DFT results

When LaBe₂H₇ (space group Pa3̄) is calculated with r²SCAN, the calculated density is 2.93 g/cm³ and the cohesion energy is 3.08 eV atom⁻¹.
When CoPt2NiSi4 (space group Pm) (at 3 GPa) is calculated with LDA, the D(E) averaged from about 0.2 eV below to about 0.2 eV above EF is 0.290 states/eV per atom.